Computed values

RbTlFeBr4 (space group P21) by r2SCAN+U+rVV10 -> energy above hull 35 meV/atom, density 4.71 g/cm³, formation energy with spin-orbit coupling -1.160 eV/atom
Au₃CuIn₃Pd₂ (space group P-62m) by DFT-r2SCAN -> interband ε2 (3 eV) 10, interband ε2 (5 eV) 6.4
MnNiTe (space group F-43m) by DFT-r2SCAN -> elastic constant (C11) 162 GPa, elastic constant (C12) 75.1 GPa, elastic constant (C44) 53.0 GPa
Mg3Al14O24 (space group Cm), O vacancy, site 2a at 0.27 0 0.63 by DFT-HSE06 (remark: further charges may be stable) -> transition level above valence band (+2/+1) 2.92 eV, transition level below conduction band (+2/+1) 3.51 eV, transition level above valence band (+1/0) 3.68 eV, transition level below conduction band (+1/0) 2.75 eV
PPd₄ (space group Pm) by DFT-r2SCAN -> resistivity times mean free path along worst axis 46.5 ×10⁻¹⁶ Ω m²
MgO₄SnZn (space group Imma) by DFT-r2SCAN -> bulk over shear modulus 2.06, longitudinal sound speed 6.74 km/s, transverse sound speed 3.66 km/s, mean sound speed 4.08 km/s, Debye temperature 539 K, minimum lattice thermal conductivity 1.5 W/(m K)
GeIn₇IrO₈ (space group F-43m), F_{O} defect, Wyckoff position 16e at (0.6, 0.6, 0.6) by r2SCAN with HSE06 band edges -> transition level above valence band (+1/0) 1.38 eV, transition level below conduction band (+1/0) 0.01 eV
BiIr₂O₆ (space group P-31m) by r2SCAN shifted to the HSE06 gap -> refractive index at long wavelengths 4.91, electronic permittivity 24.1, refractive index at 589 nm 0.74, birefringence at long wavelengths 0.018, birefringence at 589 nm 0.237, onset of direct absorption at 1 per μm 0.80 eV
BiCsO₅Ra₂ (space group Immm) by DFT-HSE06 -> calculated least direct gap 2.68 eV, calculated band gap with spin-orbit coupling 2.56 eV, calculated least direct gap with spin-orbit coupling 2.66 eV
Cu2SiSe3 (space group Cmc21), (110) surface, ending in CuSiSe2 over Cu2Se2, from the bulk band edges by DFT-r2SCAN -> surface electron affinity 4.15 eV
Co₃Re₄Ru (space group P-6m2) by Meep, on r2SCAN -> wire-grid extinction ratio at 248 nm 29.7 dB, wire-grid transmittance at 248 nm 59 %
NaCdAlF6 (space group Pnma), at 300 K by DFT-r2SCAN -> median speed (heat carriers along the best direction) 1.9 km/s, median lifetime (heat carriers along the best direction) 2.3 ps
In₂O₆W (space group P2₁2₁2₁) by DFT-r2SCAN -> field gradient Vzz (W) 7.61 ×10²¹ V/m², field gradient's asymmetry (W) 0.66
Co₃Nb₂Zn₂ (space group R-3m), (0001) surface, d_slab = 6.3 Å by DFT-PBEsol -> surface energy 1.25 J/m²
(C₄H₆O₄)(CH₄N₂S)₂ (space group P-1) by r2SCAN+rVV10 -> electron mass (at 11° from [111]) 2.2 m_e, electron mass (at 2° from [11−1]) 8.1 m_e
Pt2Si (space group P-62m) by r2SCAN+SOC (remark: The undoped crystal's own electrons and holes change the coefficient by 10 μV/K or more up to 10²¹ per cm³ at 300 K, up to 10²¹ at 600 K and up to 10²¹ at 900 K, and the second set's often at heavier doping and lower temperature too. Those values hang on the overlap, and on giving electrons and holes the same relaxation time. HSE06 gives these bands no gap) -> undoped Seebeck coefficient (a, 300 K) 5 μV/K, undoped Seebeck coefficient (a, 600 K) 9 μV/K, undoped Seebeck coefficient (a, 900 K) 12 μV/K, undoped Seebeck coefficient (c, 300 K) 10 μV/K, undoped Seebeck coefficient (c, 600 K) 21 μV/K, undoped Seebeck coefficient (c, 900 K) 29 μV/K
F₆Ga₂Hf (space group P4₂/mnm) by r2SCAN+rVV10 -> volume 18.2 Å³ per atom
InSc₄ (space group I4/m) by DFT-r2SCAN -> interband ε2 (0.5 eV) 56, interband ε2 (0.75 eV) 39, interband ε2 (1 eV) 28, interband ε2 (1.25 eV) 29, interband ε2 (1.5 eV) 25, interband ε2 (2 eV) 19
BeO₅Sr₂Ti (space group Imma) by DFT-r2SCAN -> shear modulus 94 GPa, Young's modulus 233 GPa
LaO₆SbSi (space group P312) by DFT-r2SCAN -> formation energy -2.69 eV per atom
tetragonal AsFeLaO by DFT-r2SCAN -> electron density of states mass 1.1 m_e, effective density of conduction states at 300 K 3e+19 per cm³, distance to the next conduction band of its spin 0.13 eV, hole mass 0.80 m_e, hole density of states mass 1.8 m_e, effective density of valence states at 300 K 6.2e+19 per cm³
BaLa₃Mn₄O₁₂ (space group I4/mmm) by DFT-r2SCAN -> magnetic moment 0.75 μB per atom
Ba₄C₄F₂MgN₈ (space group P2₁/c) by DFT-r2SCAN -> rms displacement at 298 K (Ba, a) 0.094 Å, rms displacement at 298 K (Ba, b) 0.099 Å, rms displacement at 298 K (Ba, c) 0.099 Å, rms displacement at 298 K (Mg, a) 0.099 Å, rms displacement at 298 K (Mg, b) 0.094 Å, rms displacement at 298 K (Mg, c) 0.093 Å
P42/nmc HfO2(001) on Pna21 BiInO3(110) by r2SCAN+rVV10 with HSE06 band edges -> valence offset (film less substrate) -0.81 eV
CoNi₅ (space group P4/mmm), (101) surface, d_slab = 7.1 Å by DFT-r2SCAN -> work function 4.36 eV
Ca₂N₃P (space group Cmce), for T = 300 K by DFT-r2SCAN -> frequency below which heat is carried in 100 nm grains (50%) 114 cm-1, frequency below which heat is carried in 100 nm grains (90%) 357 cm-1
CNbPTi (space group P-6m2) by DFT-r2SCAN -> shear modulus 151 GPa, Young's modulus 368 GPa, Poisson ratio 0.22, density 5.84 g/cm³, hydrostatic bulk modulus 217 GPa, universal anisotropy index 0.28
Nb2IrGa3 (space group P63/mmc) by DFT-r2SCAN -> reflectance (450 nm) 50 %, reflectance (550 nm) 50 %, reflectance (633 nm) 52 %, reflectance (650 nm) 51 %
F₄MgRbTl (space group I4mm) by DFT-r2SCAN -> rms displacement along one axis at 298 K (Rb) 0.121 Å, rms displacement along one axis at 298 K (Tl) 0.132 Å, rms displacement along one axis at 298 K (Mg) 0.095 Å, rms displacement along one axis at 298 K (F) 0.126 Å
AlPd₉Ti₂ (space group P4/mmm), Zn_{Al} defect, substituted fraction x = 1/4 by PET-OMAD-S (machine-learned potential) -> substitution energy 1.10 eV
V3Fe5B2 (space group P4/mbm) by DFT-r2SCAN -> formation energy -0.17 eV per atom
C₂₂H₂₄O₆S₂ (space group P-1) by r2SCAN+rVV10 -> bulk modulus 14 GPa